Ca2Zn(PO4)2·2H2O (#2) by r2SCAN shifted to the HSE06 gap → onset of direct absorption at 1 per μm 7.77 eV, computed onset above band gap 0.92 eV, onset of direct absorption at 10 per μm 8.59 eV, direct absorption at 589 nm 0.00 per μm, efficiency of an ideal solar cell 0.5 μm thick by direct absorption 0.0 %
BiGaHfO5 (#15) by r2SCAN shifted to the HSE06 gap with spin–orbit coupling → onset of direct absorption at 1 per μm 3.21 eV, computed onset above band gap 0.47 eV, onset of direct absorption at 10 per μm 3.47 eV, direct absorption at 589 nm 0.00 per μm, efficiency of an ideal solar cell 0.5 μm thick by direct absorption 3.5 %
C7H3O2N2Cl (P-1) by r2SCAN+rVV10 shifted to the HSE06 gap → onset of direct absorption at 1 per μm 3.78 eV, computed onset above band gap 0.05 eV, onset of direct absorption at 10 per μm 4.24 eV, direct absorption at 589 nm 0.00 per μm, efficiency of an ideal solar cell 0.5 μm thick by direct absorption 0.3 %
Sr3O2(SO4) (#36) by r2SCAN shifted to the HSE06 gap → onset of direct absorption at 1 per μm 4.63 eV, computed onset above band gap 0.67 eV, onset of direct absorption at 10 per μm 5.95 eV, direct absorption at 589 nm 0.00 per μm, efficiency of an ideal solar cell 0.5 μm thick by direct absorption 0.0 %